Computed values

trigonal Zr₃Ta₃Al₂C₄ in #156 / r2SCAN / conventional cell volume (Z = 1): 174.3 Å³
tetragonal MgCuSi₂As₄ in #82 / r2SCAN / volume of the conventional unit cell (16 atoms): 350.2 Å³ / volume per atom: 21.89 Å³
tetragonal Co₂AgNi in #123 / PBEsol / volume of the conventional unit cell (4 atoms): 47.90 Å³ / volume per atom: 11.97 Å³
triclinic Ba₁₆GeO₁₇ in #1 / r2SCAN+rVV10 / conventional cell volume: 706.9 Å³ / number of atoms in the cell: 34
monoclinic CoAu₂Mo₂Te₅ in #11 / r2SCAN+rVV10 / unit cell volume: 1851 Å³ / number of formula units Z: 8
Cu2BiBr in P-6m2 / PET-OMat-S (machine-learned potential) / unit-cell volume: 84.21 Å³ / number of atoms in the cell: 4
rhombohedral Ca₇PoBr₁₂ in #148 / r2SCAN+rVV10 / volume of the unit cell (hexagonal axes): 2055 Å³ / number of formula units Z: 3 / volume per atom: 34.25 Å³
rhombohedral Sc₂Mn₃Rh in #166 / r2SCAN / volume of the conventional unit cell (hexagonal axes, 18 atoms): 295.9 Å³
LuIr3B2 in P6/mmm / r2SCAN / conventional cell volume: 78.96 Å³ / number of formula units Z: 1
rhombohedral FeV₃(PO₄)₆ in #146 / r2SCAN+U / unit cell volume (hexagonal axes): 1288 Å³ / number of atoms in the cell: 102
HfZrTi2Ge2 in Fmm2 / r2SCAN / volume of the conventional unit cell: 428.4 Å³ / number of formula units Z: 4 / volume per atom: 17.85 Å³
tetragonal Sc₂ZnSi₂ in #127 / r2SCAN / volume of the unit cell: 171.8 Å³ / number of atoms in the cell: 10
rhombohedral ZnGeIn₄O₈ in #160 / PBEsol / conventional cell volume (hexagonal axes): 553.9 Å³ / number of formula units Z: 3
tetragonal CaPd₄P₃ in #123 / r2SCAN / unit cell volume: 129.2 Å³ / number of formula units Z: 1 / volume per atom: 16.15 Å³
wurtzite BN / PET-OMAD-S (machine-learned potential) / unit cell volume (Z = 2): 23.50 Å³
monoclinic Al₃(NH)(NH₂)N₂ in #4 / r2SCAN / unit cell volume: 185.8 Å³ / number of atoms in the cell: 20 / volume per atom: 9.290 Å³